1. a-AlScSiOx (Al:Sc:Si = 55:35:10): r2SCAN+rVV10 (remark: a learned potential made the glass) mass density (ρ) 3.23 g cm⁻³